MoO3(10-2) surface (P21/c, No. 14) by r²SCAN+U+rVV10 -> specific surface energy 0.51 J m-2